Calculated properties

| formula | symmetry | method | estimated depth of Ce³⁺'s 5d level below the conduction band [eV] |
|---|---|---|---|
| YAlO3 | P6_3cm | PBEsol, at the ground state's structure | -0.26 |
| Cs3Y2I9 | P63/mmc | PBEsol, at the ground state's structure | 0.64 |
| Sr2Ca(BO3)2 | C2/m | r2SCAN+U, at the ground state's structure | 0.98 |
| GdCl3 | Cmcm | r2SCAN+U, at the ground state's structure | 0.32 |